Calculations on ZnMn4O8 (space group R-3m) with r2SCAN+U yield a Neel temperature of 113 K, a T_MFA of 207 K, a paramagnetic Curie–Weiss temperature of -33 K, a bandwidth of spin-wave excitations of 58 meV, a spin-wave velocity along the fastest direction of 3.4 km s⁻¹ and a minimum spin-wave velocity of 1.0 km s⁻¹. With r2SCAN+U, we obtain for MnSn2SbO8 (space group Cmmm) a Neel temperature of 12 K, a T_MFA of 26 K and a paramagnetic Curie–Weiss temperature of -29 K. With r2SCAN+U, we obtain for MgCoF5 (space group Immm) a Neel temperature of 58 K, a T_MFA of 336 K, a paramagnetic Curie–Weiss temperature of -351 K, a bandwidth of spin-wave excitations of 43 meV and a spin-wave velocity along the fastest direction of 24 km s⁻¹. With r2SCAN+U, we obtain for RbMnCl3·2H2O (space group P-1) a Neel temperature of 3.8 K, a T_MFA of 6.8 K, a paramagnetic Curie–Weiss temperature of -2.3 K, a bandwidth of spin-wave excitations of 1.0 meV, a spin-wave velocity along the fastest direction of 0.39 km s⁻¹ and a minimum spin-wave velocity of 0.10 km s⁻¹. In the lab, RbMnCl3(H2O)2 (α) shows a Néel temperature of 4.56 K (single crystal, NMR). With r2SCAN+U, we obtain for Mg2FeNbO6 (space group R3) a Neel temperature of 16 K, a T_MFA of 20 K, a paramagnetic Curie–Weiss temperature of -32 K, a bandwidth of spin-wave excitations of 2.7 meV, a spin-wave velocity along the fastest direction of 1.9 km s⁻¹ and a minimum spin-wave velocity of 1.0 km s⁻¹. Calculations on CaAc2VO6 (space group P21/c) with r2SCAN+U yield a Neel temperature of 2.5 K, a T_MFA of 6.6 K, a paramagnetic Curie–Weiss temperature of -6.0 K, a bandwidth of spin-wave excitations of 3.6 meV and a spin-wave velocity along the fastest direction of 2.6 km s⁻¹. With DFT-r2SCAN, we obtain for RaMoO3 (space group P4/mmm) a Neel temperature of 565 K, a T_MFA of 734 K, a bandwidth of spin-wave excitations of 283 meV, a spin-wave velocity along the fastest direction of 94 km s⁻¹ and a minimum spin-wave velocity of 57 km s⁻¹. With r2SCAN+U, we obtain for MgInVO4 (space group P4122) a Neel temperature of 15 K, a T_MFA of 81 K, a paramagnetic Curie–Weiss temperature of -92 K, a bandwidth of spin-wave excitations of 21 meV, a spin-wave velocity along the fastest direction of 6.6 km s⁻¹ and a minimum spin-wave velocity of 2.3 km s⁻¹. With r2SCAN+rVV10, we obtain for NbF4 (space group I4/mmm) a Neel temperature of 131 K, a T_MFA of 350 K, a paramagnetic Curie–Weiss temperature of -400 K, a bandwidth of spin-wave excitations of 186 meV and a spin-wave velocity along the fastest direction of 75 km s⁻¹. Calculations on CsOsF6 (caesium hexafluoroosmate(V)) (space group R-3m) with DFT-r2SCAN yield a Neel temperature of 2.6 K, a T_MFA of 3.5 K, a paramagnetic Curie–Weiss temperature of -3.7 K, a bandwidth of spin-wave excitations of 0.61 meV and a spin-wave velocity along the fastest direction of 0.30 km s⁻¹.